C$_{3}$NTi$_{2}$V$_{2}$ (No. 166) was studied in vdW-DF2, where its atomic volume equals 9.9 Å³/atom.
The (110) surface of Rb2PtAs2 (Cmcm) (ending in Rb over As and Rb, from the bulk band edges) was studied in r²SCAN+rVV10 (remark: The ionisation energy lies outside the usual range, so it may be wrong), where its surface ionization potential equals 1.57 eV.
Within r²SCAN, GeMgO$_{5}$Sn (No. 15) is found to have an E$_{f}$ of -2.06 eV per atom.
ZrAg$_{9}$ intermetallic (No. 12) was studied in r²SCAN, where its Zr-4d N(E$_{F}$) per eV per Zr atom equals 1.54 and its Ag-4d N(E$_{F}$) per eV per Ag atom equals 0.050.
Within r²SCAN, the (100) facet of LiCa$_{2}$InGe$_{2}$ (lithium calcium indium germanide) (No. 62) (outermost layer LiCa, subsurface CaIn) is found to have a work function Φ of 2.37 eV.
Nb$_{4}$Se$_{8}$Si (No. 160) was studied in r²SCAN, where its formation energy relative to the convex hull equals 62 meV per atom, its cohesive energy E$_{c}$ equals 4.78 eV per atom and its theoretical density equals 5.97 g/cm^3.
Within r²SCAN+rVV10 shifted to the HSE06 gap, PtGe2Te2S2 (C2/m) is found to have a theoretical absorption onset relative to the band gap of 0.67 eV, a direct absorption onset at α = 10 μm⁻¹ of 1.44 eV, a direct-transition absorption coefficient α(589 nm) of 43 per μm and a limiting efficiency of a 0.5-micrometre-thick solar cell based on the direct absorption spectrum of 9.2 %.
Ge$_{2}$LiMnO$_{6}$ (No. 15) was studied in r²SCAN+U, where its electron occupation of the 2p subshell per oxygen atom equals 5.1 and its oxygen 2p band centre (filled states only, valence band top at zero) equals -3.26 eV.
SrPd$_{2}$Ge$_{2}$ (strontium palladium germanide) (No. 139) was studied in r²SCAN, where its electron occupation of the 4d subshell per palladium atom equals 9.3, its Pd 4d-band center vs. E$_{F}$ (occupied states) equals -3.46 eV, its electron occupation of the 4s subshell per germanium atom equals 1.5, its Ge 4s-band center vs. E$_{F}$ (occupied states) equals -8.79 eV, its electron occupation of the 4p subshell per germanium atom equals 3.0 and its Ge 4p-band center vs. E$_{F}$ (occupied states) equals -3.07 eV.
Within PET-OMat-S (machine-learned potential), Al$_{3}$BGaN$_{5}$ (No. 8) is found to have an atomic volume of 9.9 Å³/atom.
Lu$_{2}$ZrTiO$_{7}$ (lutetium zirconium titanium oxide) (No. 74) was studied in OFR2, where its m$_{e}$* equals 0.74 m_0.
LiVPO5 (Pnma) was studied in GGA-PBEsol, where its largest local magnetic moment (spin contribution) equals 0.967 μB.
Fm-3m NaCl(100) on Fm-3m MgSe(100), fit 2 was studied in r²SCAN+rVV10, where its ideal work of separation (W$_{sep}$) equals 0.235 J/m2, its shortest interfacial contact distance equals 2.69 angstrom and its potential step due to the interface dipole equals -0.283 eV.
The (110) facet of B$_{6}$O$_{12}$SeZn$_{4}$ (No. 217) (outermost layer a half layer of B, subsurface 2 O, from the bulk band edges) was studied in HSE, where its E$_{vac}$ − E$_{CBM}$ equals 2.28 eV.
Hg$_{2}$P$_{4}$SiSn (No. 121) was studied in HSE, where its magnetization M equals 0.00 μ_B/atom.
Within r²SCAN+rVV10, amorphous antimony-selenium (44 at.% Sb and 56 at.% Se) (remark: a learned potential made the glass; this method failed its lab check; its conductivities tend to be low) is found to have a 100 K thermal conductivity by the Allen-Feldman (AF) method of 0.156 W m⁻¹ K⁻¹, a 150 K thermal conductivity by the Allen-Feldman (AF) method of 0.167 W m⁻¹ K⁻¹, a 200 K thermal conductivity by the Allen-Feldman (AF) method of 0.171 W m⁻¹ K⁻¹, a 250 K thermal conductivity by the Allen-Feldman (AF) method of 0.173 W m⁻¹ K⁻¹, a 400 K thermal conductivity by the Allen-Feldman (AF) method of 0.176 W m⁻¹ K⁻¹ and a 500 K thermal conductivity by the Allen-Feldman (AF) method of 0.176 W m⁻¹ K⁻¹.